DFT results

We ran r²SCAN on Ca2SiO4 (#11) and found that its elastic modulus c44 is 51.4 GPa, its elastic modulus c55 is 72.2 GPa, its elastic modulus c66 is 58.6 GPa, its elastic modulus c15 is -30.6 GPa, its elastic modulus c25 is -13.8 GPa and its elastic modulus c35 is 15.5 GPa.
When CuSbS3 (#62) is calculated with r2SCAN+rVV10, the modulus of rigidity is 16 GPa and the Young's modulus E is 41 GPa.
We ran r2SCAN+rVV10 on C3H9Br2N (#14) and found that its effective hole mass 23° away from the [101] direction is 4.1 m_e, its m*h,b is 11 m_e and its effective hole mass 27° away from the [10−1] direction is 36 m_e.
When HfPdAg (#107) (uniaxial strain ∥ [110]: -1%) is calculated with optPBE-vdW, the average volume per atom is 18 A^3/atom.
We ran r²SCAN on Hf4C2AsSe (#187) (-1.5% (0001) biaxial strain) and found that its out-of-plane strain ε⊥ for the (0001) orientation is 1.027 %.
When Ga- or In-site Al at the In0.25Ga0.75As-on-GaAs(001) interface (incorporated dose: 1.56x10^14 at/cm2) is calculated with r²SCAN, the energy difference ΔE (Ga site in the bulk-like region of GaAs minus main interfacial site) is 0.03 eV, the energy at the Ga site in the seventh atomic layer of GaAs relative to the main interface site is 0.03 eV, the energy relative to the main interface site (Ga site, third atomic layer of GaAs) is 0.03 eV, the energy difference ΔE for Ga-site substitution in the first GaAs atomic layer, measured from the main interface site is 0.02 eV, the energy change on moving the impurity from the main interface site to the In site in the second atomic layer of In0.25Ga0.75As is 0.06 eV and the energy change on moving the impurity from the main interface site to the Ga site in the second atomic layer of In0.25Ga0.75As is 0.00 eV.
When Ba2Au3Al4As (P-4m2) is calculated with PBEsol (remark: without LO-TO splitting), the top zone-centre optical mode is 269 1/cm.
We ran r²SCAN on Sc6RuIn3 (#11) and found that its minimum Sc–Ru interatomic distance is 2.65 Å, its minimum Sc–In interatomic distance is 2.93 Å and its dNN(Sc–Sc) is 3.08 Å.